Calculated properties

Crystal & Space group & System & Functional & Result \\
\hline
WSrBa$_{2}$O$_{6}$ & P2$_{1}$/c, #14 & temperature: 300 & Boltzmann equation in the hybrid HSE06 & mean lattice thermal conductivity in HSE06 at 300 K 0.99 W/(m K); lattice thermal conductivity in its worst direction at 300 K by the Boltzmann equation in HSE06 0.96 W/(m K); ratio of the best direction's lattice thermal conductivity to the worst's at 300 K by the Boltzmann equation in HSE06 1.06; mean width of the phonons, as a share of their frequency, at 300 K by the Boltzmann equation in HSE06 6.25 %; share of the lattice thermal conductivity that is tunnelling between modes at 300 K by the Boltzmann equation in HSE06 38.35 % \\
ZnBiLaO$_{4}$ & Pnma, #62 & no spin & r2SCAN+rVV10 & formation energy -2.23 eV per atom \\
CdCu$_{2}$GeS$_{3}$Te & Cm, #8 & - & MACE-MPA-0 (machine-learned potential) & formation energy -0.34 eV per atom \\
Cu$_{2}$NaK$_{3}$H$_{6}$ & P$\bar{3}$m1, #164 & - & r2SCAN & formation energy -0.18 eV per atom \\
MgV2O6 & Amm2 & - & r2SCAN & r2SCAN gap without the coupling 2.36 eV \\
Ti$_{2}$ZnMgO$_{6}$ & R3, #146 & - & r2SCAN & volume 10.3 Å³ per atom \\
AgC3N2H6S & P-1 & - & r2SCAN+rVV10 shifted to the HSE06 gap & refractive index at long wavelengths 1.84; electronic permittivity 3.39; refractive index at 589 nm 1.88; birefringence at long wavelengths 0.339; birefringence at 589 nm 0.380; Abbe number 28 \\
AuLaBaTe$_{3}$ & P2$_{1}$/m, #11 & - & r2SCAN+rVV10 & electron mass (along b) 0.30 m_e; electron mass (at 5° from a) 0.37 m_e; electron mass (at 5° from the normal to the ab plane) 2.0 m_e \\